{"formula": "CaLaAlO4", "sg": "I4mm, #107", "xc": "DFT-r2SCAN", "powder d_eff [pm/V]": 1.57, "largest second-harmonic generation d coefficient for all-parallel polarisations [pm/V]": 1.98, "Miller δ [pm/V]": 0.059}
{"formula": "Li6SnGe", "sg": "P4/mmm, #123", "xc": "DFT-PBEsol", "incompressibility [GPa]": 32}